GGA-PBEsol gives Sc2ZrZn (P4/mmm) a ρ(300 K) of 69 μΩ·cm.

GGA-PBEsol predicts that In₃Se₂ (No. 166) has a ρ(300 K) of 35 μΩ·cm.

GGA-PBEsol gives ZrInAl2 (I-4m2) a ρ(300 K) of 11 μΩ·cm.

r²SCAN gives ordered W₀.₅Mo₀.₅Pt (No. 139) a ρ(300 K) of 29 μΩ·cm.

r²SCAN gives V₃B₄ (No. 71) a ρ(300 K) of 10 μΩ·cm.

GGA-PBEsol gives Zn₃Pd (No. 139) a ρ(300 K) of 9 μΩ·cm.

r²SCAN predicts that CaAg10Zn2 (Fmmm) has a ρ(300 K) of 9 μΩ·cm.

r²SCAN gives Zr2Ge (P4/nmm) a ρ(300 K) of 41 μΩ·cm.